DFT results

C8H10MnN12 [P-1, No. 2]
functional: r²SCAN+rVV10 and HSE06
high-frequency dielectric constant: 2.92
ε_ion: 1.30
refractive index n: 1.71
Δn: 0.404
reflectance in the transparent region below the gap: 0.069
electronic polarizability: 28.8 Å³ per formula unit

LiSr2Fe2N3 [C2/c]
functional: r²SCAN and HSE06
high-frequency dielectric constant: 6.71
ε_ion: 7.44
refractive index n: 2.59
Δn: 0.464
reflectance in the transparent region below the gap: 0.196
electronic polarizability: 19.1 Å³ per formula unit

cristobalite-like GeSe2 [I-42d, No. 122], native Ge interstitial (Ge(i))
functional: r²SCAN+rVV10 with HSE06 band edges
zero-phonon line for hole capture in charge state +1: 1.35 eV
reorganisation energy λ for hole capture by a centre of charge +1: 0.87 eV
average phonon energy for hole capture in charge state +1: 15 meV
lower bound to the Huang-Rhys S factor for hole capture at a centre in charge state +1: 57.8
classical barrier for nonradiative hole capture in charge state +1: 0.07 eV

Ba2La2NiTe2O12 [R-3, No. 148]
functional: r²SCAN+U
Te-site Vzz: 4.58 ×10²¹ V/m²
Te quadrupolar asymmetry parameter ηQ: 0.02

film of W(100) (Pm-3n) on cubic MgS(100), fit 2
functional: r²SCAN+rVV10
remark: this method failed a lab check: work of separation
work of interfacial separation: 1.47 J m-2

NbRuRhGe [I-4m2, No. 119]
functional: r2SCAN meta-GGA
reflectivity (450 nm): 57 %
reflectivity (550 nm): 54 %
reflectivity (633 nm): 55 %
reflectivity (650 nm): 55 %

Sr4CaO5 [I4/m, No. 87], p-type carriers
functional: r²SCAN with spin–orbit coupling
Seebeck coefficient at 900 K and a carrier concentration of 1e+18 cm⁻³: 891 μV K⁻¹
Seebeck coefficient at 900 K and a carrier concentration of 1e+19 cm⁻³: 693 μV K⁻¹
Seebeck coefficient at 900 K and a carrier concentration of 1e+20 cm⁻³: 495 μV K⁻¹
Seebeck coefficient at 900 K and a carrier concentration of 1e+21 cm⁻³: 299 μV K⁻¹

NbPd2 [Immm, No. 71], (100) in-plane biaxial strain of -2%
functional: LAK
density of states N(E) averaged over approximately EF ± 0.2 eV: 0.565 states/eV per atom
avg. Fermi velocity vF: 5.453 10⁵ m/s